{"compound": "a-Al0.94Hf0.06O1.53", "method": "r2SCAN+rVV10", "remark": "a learned potential made the glass", "density ρ [g/cm^3]": 3.710, "E-modulus [GPa]": 168.801, "average cation CN": 4.723, "mean bond length ⟨d⟩ [Å]": 1.836, "energy of formation [eV per atom]": -3.258}